Calculated properties

1. YScTeO6 in P-31c: r2SCAN shifted to the HSE06 gap onset of direct absorption at 1 per μm 5.52 eV, theoretical onset above band gap 0.17 eV, onset of direct absorption at 10 per μm 5.88 eV, direct absorption at 589 nm 0.00 per μm, efficiency of an ideal solar cell 0.5 μm thick by direct absorption 0.0 %
2. monoclinic K₃LiO₆Pb₂ in C2/m: r2SCAN shifted to the HSE06 gap onset of direct absorption at 1 per μm 3.14 eV, theoretical onset above band gap 0.31 eV, onset of direct absorption at 10 per μm 3.57 eV, direct absorption at 589 nm 0.00 per μm, efficiency of an ideal solar cell 0.5 μm thick by direct absorption 3.3 %